Simulation summary

r²SCAN predicts that Ti<sub>37</sub>Zr<sub>27</sub>Si<sub>16</sub>B<sub>20</sub> amorphous alloy (remark: a learned potential made the glass; this method failed its lab check) has a total thermal conductivity (300 K) of 4.01 W m-1 K-1, an electronic part of the thermal conductivity (κ<sub>el</sub>) at 300 K of 3.42 W m-1 K-1 and a phononic thermal conductivity k<sub>ph</sub> at 300 K of 0.59 W m-1 K-1.

r²SCAN gives amorphous Ti58Mo24Si12W6 (remark: a learned potential made the glass; this method failed its lab check) a total thermal conductivity (300 K) of 5.12 W m-1 K-1, an electronic part of the thermal conductivity (κ<sub>el</sub>) at 300 K of 4.43 W m-1 K-1 and a phononic thermal conductivity k<sub>ph</sub> at 300 K of 0.69 W m-1 K-1.